Task: estimate the DFT-r2SCAN result for Zr3Si in P42/n.
Answer: unit-cell volume 661.8 Å³ and number of atoms in the cell 32

Q: What does DFT-r2SCAN give for orthorhombic Bi2O5Se in Cmc21?
A: The unit cell volume is 493.8 Å³ and the number of formula units Z is 4.

Task: estimate the PET-OMAD-S (machine-learned potential) result for orthorhombic IrPd5GeSi2 in Amm2.
Answer: cell volume V 256.7 Å³ and number of atoms in the cell 18

Task: estimate the SevenNet-0+D3(BJ) (machine-learned potential) result for monoclinic Sb4O2S2TeSe in Cm.
Answer: volume of the conventional unit cell (Z = 2) 462.8 Å³